Simulation summary

## In2Pd (Fm-3m)
r2SCAN meta-GGA results
unit cell volume (12 atoms): 261.4 Å³

## AlIn3PSb3 (R3m)
r2SCAN+D3(BJ)-ATM results
cell volume (hexagonal axes): 740.4 Å³
number of formula units Z: 3

## MgLa2NS2 (P-3m1)
r2SCAN+rVV10 results
cell volume V (Z = 1): 121.9 Å³

## RhCuRb2Cl6 (Fm-3m)
r2SCAN meta-GGA results
unit cell volume (Z = 4): 928.8 Å³

## SnRa2O4 (I4/mmm)
HSE06 hybrid DFT results
unit-cell volume: 242.2 Å³
number of atoms in the cell: 14
volume per atom: 17.30 Å³

## CsBH2F2 (P1)
HSE06 hybrid DFT results
unit cell volume: 218.1 Å³
number of formula units Z: 2

## Sn2H2Cl4 (P21/c)
DFT-LDA results
unit cell volume: 330.4 Å³
number of formula units Z: 2

## CuSbBr4 (P2/m)
DFT-LDA results
unit cell volume: 157.4 Å³
number of atoms in the cell: 6

## AlCuCoV (P4mm)
DFT (PBE) results
unit cell volume (4 atoms): 49.53 Å³

## AuLuO2 (R-3m)
r2SCAN meta-GGA results
unit-cell volume (hexagonal axes): 187.4 Å³
number of atoms in the cell: 12
volume per atom: 15.62 Å³

## Cu4FeTiO6 (Cm)
r2SCAN+U results
volume of the unit cell (24 atoms): 275.8 Å³

## Al8GaInAs4P6 (Pm)
PET-MAD-S 1.6 (machine-learned potential) results
conventional cell volume: 438.4 Å³
number of formula units Z: 1
volume per atom: 21.92 Å³

## tellurobismuthite (Bi2Te3)
r2SCAN+rVV10 results
unit cell volume (hexagonal axes): 524.4 Å³
number of atoms in the cell: 15

## GaMnF5 (Cmcm)
PBE+U results
volume of the conventional unit cell: 381.9 Å³
number of formula units Z: 4

## TaBiPb2O6 (P4/mmm)
SevenNet-0 (machine-learned potential) results
unit cell volume: 156.9 Å³
number of formula units Z: 1

## Ac2NI3 (C2/m)
vdW-DF-cx results
unit-cell volume (24 atoms): 846.2 Å³

## Sc6Si2BC (C2/m)
r2SCAN meta-GGA results
unit cell volume: 361.7 Å³
number of formula units Z: 2

## GaInSbAs (Cm)
DFT (PBEsol) results
unit cell volume (24 atoms): 683.2 Å³

## B3 AlP
DFT (PBEsol) results
volume of the unit cell: 163.8 Å³
number of formula units Z: 4

## Mg3Cu2O5 (C2)
r2SCAN+U results
cell volume V (Z = 2): 189.6 Å³
volume per atom: 9.480 Å³

## K3P (P63/mmc)
vdW-DF-cx results
unit-cell volume: 277.4 Å³
number of formula units Z: 2
volume per atom: 34.67 Å³

## NiCaSi3 (I4mm)
r2SCAN meta-GGA results
volume of the unit cell: 159.3 Å³
number of formula units Z: 2

## NiHfB2O6 (R-3)
r2SCAN meta-GGA results
unit-cell volume (hexagonal axes): 288.6 Å³
number of atoms in the cell: 30

## Hf2PbO5 (Cmmm)
r2SCAN meta-GGA results
unit-cell volume (16 atoms): 222.2 Å³